Calculated properties

tetragonal Al₂CTe in I4̄2d
functional: diffusion Monte Carlo on cohesion (with LDA's fixed nodes, against r²SCAN+rVV10)
DMC correction to E_coh: -0.12 eV per atom

tetragonal ZnBeO₂ in I4̄2d
functional: diffusion Monte Carlo on cohesion (with LDA's fixed nodes, against r²SCAN+rVV10)
DMC correction to E_coh: -0.17 eV per atom